Calculations on ZrSe2 on Mo0.5W0.5Te2 with r2SCAN+rVV10 (remark: unreliable, as it has next to no gap) yield an interface binding energy of 15.8 meV/Å², a d<sub>int</sub> of 3.62 Å and an interface dipole energy of 0.213 eV. Calculations on InSe on Bi2Te2S with r2SCAN+rVV10 yield an interface binding energy of 12.75 meV/Å², a d<sub>int</sub> of 3.568 Å and an interface dipole energy of 0.034 eV. With r2SCAN+rVV10, we obtain for MoSeTe/ZrSeS bilayer (remark: unreliable, as it has next to no gap) an interface binding energy of 15.7 meV/Å², a d<sub>int</sub> of 3.60 Å and an interface dipole energy of -0.215 eV. Calculations on MoTeSe/Mo<sub>0.75</sub>W<sub>0.25</sub>S<sub>2</sub> bilayer with r2SCAN+rVV10 yield an interface binding energy of 17.6 meV/Å², a d<sub>int</sub> of 3.46 Å and an interface dipole energy of 0.000485 eV.